DFT-r2SCAN gives BiTiSe2 (C2/c, #15) a formation energy from the elements of -0.90 eV/atom.
DFT-PBEsol gives Ti6Ga2O (P-3m1, #164) a formation energy from the elements of -0.96 eV/atom.
r2SCAN+D3(BJ)-ATM predicts that scandium niobate (ScNbO4) (C2/m, #12) (remark: doubtful: it includes the strain energy of another functional's geometry) has a formation energy from the elements of -3.36 eV/atom.
DFT-r2SCAN predicts that TaV2Sb (P4_2/mmc, #131) has a formation energy from the elements of -0.17 eV/atom.
rSCAN gives FeNiSe (P-3m1, #164) (remark: doubtful: it includes the strain energy of another functional's geometry) a formation energy from the elements of -0.17 eV/atom.
r2SCAN+U gives Sr2FeTaO6 (P2_1/c, #14) a formation energy from the elements of -3.02 eV/atom.
DFT-r2SCAN gives Sc3Zn2Al (Cmmm, #65) a formation energy from the elements of -0.44 eV/atom.
DFT-HSE06 gives GdY3Ga4O12 (Pm, #6) (remark: doubtful: it includes the strain energy of another functional's geometry) a formation energy from the elements of -2.83 eV/atom.
r2SCANh gives Cd7Si8BiAs4P12 (P1, #1) a formation energy from the elements of -0.20 eV/atom.
DFT-r2SCAN predicts that Y2Sc4C3S3 (C2/c, #15) has a formation energy from the elements of -1.50 eV/atom.
DFT-r2SCAN gives BaAsO3 (Fm-3m, #225) a formation energy from the elements of -2.06 eV/atom.
vdW-DF-cx predicts that ZrW2Si2 (P4/mbm, #127) (remark: doubtful: it includes the strain energy of another functional's geometry) has a formation energy from the elements of -0.27 eV/atom.
DFT-PBEsol predicts that Zr3ZnPtNiAl3 (P-6, #174) has a formation energy from the elements of -0.74 eV/atom.
DFT-PBEsol gives MgZn4S4Se (R3m) a formation energy from the elements of -0.90 eV/atom.
r2SCAN-L predicts that BaCu2Ga2 (P4/nmm, #129) (remark: doubtful: it includes the strain energy of another functional's geometry) has a formation energy from the elements of -0.25 eV/atom.
r2SCAN+rVV10 predicts that SrAg2BiSb (P4/nmm, #129) has a formation energy from the elements of -0.47 eV/atom.
DFT-r2SCAN gives ZrNiPdAl5 (I4mm, #107) a formation energy from the elements of -0.66 eV/atom.
vdW-DF3-opt2 gives Al2InGa5As7Sb (Pm, #6) a formation energy from the elements of -0.28 eV/atom.
MACE-MPA-0 (machine-learned potential) predicts that Ta5Ni (P6_3/mmc, #194) has a formation energy from the elements of 0.06 eV/atom.
DFT-r2SCAN predicts that La2YAgS5 (Cmc2_1, #36) has a formation energy from the elements of -2.07 eV/atom.
DFT-PBEsol predicts that Al2AuCu9 (P-3m1) has a formation energy from the elements of -0.13 eV/atom.
DFT-r2SCAN predicts that La2TiNbN5 (Cmc21) has a formation energy from the elements of -1.54 eV/atom.
r2SCAN+U predicts that NiNpMoO6 (P-31c) has a formation energy from the elements of -2.30 eV/atom.
r2SCAN+rVV10 gives Rb3PaNp3S8 (R-3m) a formation energy from the elements of -1.92 eV/atom.
r2SCAN+rVV10 predicts that Ag2PbCdCl6 (R-3, #148) has a formation energy from the elements of -1.09 eV/atom.
DFT-PBEsol gives Zr2GaSi2 (C2/c, #15) a formation energy from the elements of -0.77 eV/atom.
DFT-r2SCAN predicts that CsAlAs2O7 (P-1, #2) has a formation energy from the elements of -1.96 eV/atom.
OFR2 gives lithium indium diselenide (LiInSe2) (R-3m, #166) (remark: doubtful: it includes the strain energy of another functional's geometry) a formation energy from the elements of -0.90 eV/atom.
DFT-r2SCAN gives YCu4Al (Cmmm, #65) a formation energy from the elements of -0.33 eV/atom.
DFT-r2SCAN predicts that Mg2InSn2 (P4/mbm, #127) has a formation energy from the elements of -0.07 eV/atom.
r2SCAN+rVV10 predicts that Ba2NiAs3 (Fmmm, #69) has a formation energy from the elements of -0.91 eV/atom.
rev-vdW-DF2 gives Mg2ScTiIr2Zn2 (P-4m2, #115) a formation energy from the elements of -0.50 eV/atom.